Simulation summary

r²SCAN with HSE06 band edges run on rhombohedral AlAsSZn (space group R3m), S vacancy, at the allowed chemical potentials that minimize its formation energy (remark: further charges may be stable) finished: energy of defect formation with the Fermi level at the gap centre = 2.17 eV